First-principles data

Rb3GaO3 [C2/m] by DFT (r2SCAN) -> static dielectric constant 8.9
ordered BaS0.5Te0.5 [P4/mmm] by PBEsol+SOC -> theoretical band gap 1.43 eV
Sc4AsTe2Se [P2/m] by DFT (r2SCAN) -> wavelength (dip in reflectance) 470 nm, reflectance (dip in reflectance) 26 %
Al2CO [R-3m] by DFT (r2SCAN) -> distance to the next valence band 0.00 eV
CaScZn2 [P4/mmm] by DFT (r2SCAN) -> shear modulus 36.8 GPa, Young's modulus 90.3 GPa, Poisson ratio 0.23, density 4.24 g/cm³, hydrostatic bulk modulus 55.0 GPa, universal anisotropy index 0.84
Li2Sm2Ge3 [Cmcm] by DFT (r2SCAN) -> interband ε2 (3 eV) 15, interband ε2 (5 eV) 9.8
NaCN2H [Pbcm] by the RPA on formation and cohesion (on r2SCAN's orbitals) -> cohesive energy by the RPA 4.27 eV per atom, formation energy by the RPA -0.27 eV per atom
ordered Hf0.5Zr0.5O3 [Pm] by rev-vdW-DF2 -> volume 11.6 Å³/atom
Hf2CrIn [P4/mmm], uniaxial strain ε = +0.8% along [100] by PBEsol+DMFT -> largest lasting moment of a d shell in the paramagnet 0.350 μB, largest instantaneous moment of a d shell 1.881 μB, mass enhancement of the quasiparticles 1.216
NiAg2In [I4/mmm], cell parameters taken from AuAg2In by hybrid DFT (HSE06) -> density of states within about 0.2 eV of the Fermi level 0.309 states/eV per atom, spin polarisation near the Fermi level -10.78 %, largest spin moment on one atom 0.984 μB
a-Hf0.68Al0.32O0.98N0.57 by r2SCAN+rVV10 (remark: a learned potential made the glass) -> density 8.241 g/cm³, Young's modulus 177.460 GPa, mean coordination of the cations 5.511, mean bond length 2.063 Å, formation energy -2.806 eV/atom
Si2(CN2)N2 [Aea2], Ti replacing C (Ti_{C}), at the chemical potentials of the host's decomposition phases by r2SCAN with HSE06 band edges -> formation energy with Fermi level at valence band top (charge -4) 23.23 eV